Calculated properties

When NaAgAl2(CO3)2(OH)4 in C2/m is calculated with r2SCAN+rVV10, the volume of the conventional unit cell is 388.4 Å³ and the number of atoms in the cell is 40. When trigonal Ta$_{2}$NbC$_{3}$ in P-3m1 is calculated with PET-OMat-S (machine-learned potential), the volume of the conventional unit cell is 67.79 Å³, the number of atoms in the cell is 6 and the volume per atom is 11.30 Å³. We ran MACE-MPA-0 (machine-learned potential) on tetragonal AgCuBeSiS$_{4}$ in I-4 and found that its volume of the conventional unit cell (16 atoms) is 291.8 Å³ and its volume per atom is 18.24 Å³. When AgGaSe2 in Ama2 is calculated with PET-OMat-S (machine-learned potential), the volume of the conventional unit cell is 837.8 Å³ and the number of atoms in the cell is 32. When trigonal ordered Ga$_{0.5}$Al$_{0.5}$N in P3m1 is calculated with DFT-LDA, the volume of the conventional unit cell (8 atoms) is 85.58 Å³. We ran DFT-LDA on B2 ZnAu in Pm-3m and found that its volume of the conventional unit cell is 29.84 Å³ and its number of atoms in the cell is 2. We ran rev-vdW-DF2 on rhombohedral Sc$_{2}$SnTe$_{4}$ in R-3m and found that its volume of the conventional unit cell (hexagonal axes) is 642.1 Å³ and its number of atoms in the cell is 21. When trigonal Pt$_{3}$Zr$_{2}$S$_{5}$Se$_{5}$ in P3m1 is calculated with HSE06+D3, the volume of the conventional unit cell (15 atoms) is 327.6 Å³ and the volume per atom is 21.84 Å³. When CuZn2InS4 in I-4 is calculated with r2SCAN meta-GGA, the volume of the conventional unit cell (16 atoms) is 325.8 Å³. When tetragonal NbPbNO$_{2}$ in I4cm is calculated with HSE06 hybrid DFT, the volume of the conventional unit cell (20 atoms) is 282.1 Å³. When monoclinic Cu$_{2}$AuSbO$_{4}$ in P2/m is calculated with MACE-MPA-0 (machine-learned potential), the volume of the conventional unit cell is 110.6 Å³ and the number of formula units Z is 1. When tetragonal NbBa$_{2}$ScO$_{6}$ in P4/mmm is calculated with PET-MAD-S 1.6 (machine-learned potential), the volume of the conventional unit cell is 140.2 Å³ and the number of formula units Z is 1. When cubic CaBaGe$_{2}$O$_{6}$ in Fm-3m is calculated with MACE-MPA-0 (machine-learned potential), the volume of the conventional unit cell is 472.2 Å³ and the number of formula units Z is 4. We ran r2SCAN meta-GGA on hexagonal ditungsten nitride in P6$_{3}$/mmc and found that its volume of the conventional unit cell is 72.96 Å³ and its number of formula units Z is 2. When rhombohedral Rb$_{2}$CsSbF$_{6}$ in R3 is calculated with PBEsol+D3, the volume of the conventional unit cell (hexagonal axes) is 635.4 Å³, the number of atoms in the cell is 30 and the volume per atom is 21.18 Å³. When GaNbSbO5 in P21/c is calculated with r2SCAN+rVV10, the volume of the conventional unit cell (Z = 8) is 823.0 Å³ and the volume per atom is 12.86 Å³. We ran MACE-MPA-0 (machine-learned potential) on cubic Au$_{3}$Si in Pm-3m and found that its volume of the conventional unit cell (4 atoms) is 69.78 Å³ and its volume per atom is 17.45 Å³. We ran r2SCAN+rVV10 on orthorhombic mercury selenide in Pmmn and found that its volume of the conventional unit cell (Z = 6) is 334.4 Å³ and its volume per atom is 27.87 Å³. When cubic InSc$_{3}$O in Pm-3m is calculated with DFT (PBEsol), the volume of the conventional unit cell is 84.75 Å³ and the number of formula units Z is 1. When MgBeTe2 in I-42d is calculated with HSE06 hybrid DFT, the volume of the conventional unit cell is 440.6 Å³ and the number of atoms in the cell is 16. When Sc2N in I41/amd is calculated with HSE06 hybrid DFT, the volume of the conventional unit cell is 190.8 Å³ and the number of formula units Z is 4. We ran PBE+U on rhombohedral Co$_{6}$Fe$_{6}$EuB$_{6}$ in R-3m and found that its volume of the conventional unit cell (hexagonal axes) is 586.5 Å³ and its number of atoms in the cell is 57. When orthorhombic iron disulfide is calculated with r2SCAN meta-GGA, the volume of the conventional unit cell is 80.84 Å³ and the number of atoms in the cell is 6. We ran HSEsol on hexagonal Sn$_{6}$Mg$_{2}$Li$_{2}$Na$_{2}$B$_{9}$N$_{9}$Se$_{16}$ in P-6m2 and found that its volume of the conventional unit cell (46 atoms) is 875.4 Å³.